Computed values

According to r2SCAN+rVV10, InS in R3m has a √⟨u²⟩ per Cartesian component for In at 298 K of 0.171 Å and a √⟨u²⟩ per Cartesian component for S at 298 K of 0.112 Å.
At the DFT-r2SCAN level, MnInCrS₄ in Imma shows a √⟨u²⟩ per Cartesian component for Mn at 298 K of 0.095 Å, a √⟨u²⟩ per Cartesian component for In at 298 K of 0.096 Å, a √⟨u²⟩ per Cartesian component for Cr at 298 K of 0.080 Å and a √⟨u²⟩ per Cartesian component for S at 298 K of 0.088 Å.
According to DFT-r2SCAN, alpha-BaCaAlF₇ has a √⟨u²⟩ per Cartesian component for Ba at 298 K of 0.095 Å, a √⟨u²⟩ per Cartesian component for Ca at 298 K of 0.086 Å, a √⟨u²⟩ per Cartesian component for Al at 298 K of 0.081 Å and a √⟨u²⟩ per Cartesian component for F at 298 K of 0.111 Å.
According to DFT-r2SCAN, Sr2PN3 in Cmce has a √⟨u²⟩ per Cartesian component for Sr at 298 K of 0.077 Å, a √⟨u²⟩ per Cartesian component for P at 298 K of 0.058 Å and a √⟨u²⟩ per Cartesian component for N at 298 K of 0.077 Å.
According to r2SCAN+U, Ba₈V₇O₂₂ in C2/m has a √⟨u²⟩ per Cartesian component for Ba at 298 K of 0.093 Å, a √⟨u²⟩ per Cartesian component for V at 298 K of 0.072 Å and a √⟨u²⟩ per Cartesian component for O at 298 K of 0.109 Å.